Simulation summary

At the DFT (PBE) level, hexagonal Ti2SiPb [P-6m2, No. 187] shows a conventional cell volume (Z = 1) of 80.04 Å³. According to r²SCAN+rVV10, triclinic SnCs2GeS4 [P-1, No. 2] has a unit-cell volume of 1070 Å³, a number of atoms in the cell of 32 and a volume per atom of 33.45 Å³. At the SevenNet-l3i5 (machine-learned potential) level, rhombohedral Sr4SSe3 [R-3m, No. 166] shows a volume of the unit cell (hexagonal axes) of 729.8 Å³ and a number of formula units Z of 3. According to PET-OMAD-S (machine-learned potential), tetragonal ZrSiO [P4/nmm, No. 129] has a unit cell volume (6 atoms) of 77.93 Å³. According to r²SCAN+rVV10, rhombohedral Sc2Hg3S6 [R-3, No. 148] has a unit cell volume (hexagonal axes) of 847.4 Å³ and a number of atoms in the cell of 33. According to r²SCAN+rVV10, monoclinic OsKCsBr6 [C2, No. 5] has a cell volume (18 atoms) of 691.9 Å³. According to OFR2, tetragonal Al2GaIn2Sb5 [I-4m2, No. 119] has a conventional cell volume of 619.3 Å³ and a number of formula units Z of 2. According to SevenNet-0 (machine-learned potential), trigonal WNbCN [P3m1, No. 156] has a cell volume of 88.44 Å³ and a number of atoms in the cell of 8. According to vdW-DF-cx, monoclinic SnPtBr8 [P2, No. 3] has a volume of the conventional unit cell (10 atoms) of 294.7 Å³. At the DFT (r2SCAN) level, monoclinic Ca2N2S [C2/c, No. 15] shows a cell volume of 348.1 Å³ and a number of atoms in the cell of 20. At the DFT (PBEsol) level, monoclinic CdZnBe2Se4 [Pm, No. 6] shows a cell volume V of 164.7 Å³ and a number of formula units Z of 1. At the r²SCAN+rVV10 level, hexagonal IrNiBa2I [P-6m2, No. 187] shows a cell volume V (Z = 1) of 150.7 Å³.